Computed values

[MACE-MPA-0 (machine-learned potential)] S4 Se1 Sr5 (C2/m, monoclinic): cell volume V = 570.5 Å³, number of atoms in the cell = 20